ilmenite-type CuVO3 [R-3], Ir substituting for V, 1 in 8 / r²SCAN / energy of substitution: 6.5 eV
Ag8Sn3 [C2/m, monoclinic], Al_Sn center (next to 11 Ag and 1 Sn), site fraction 1/9 / r²SCAN / energy of substitution: -0.2 eV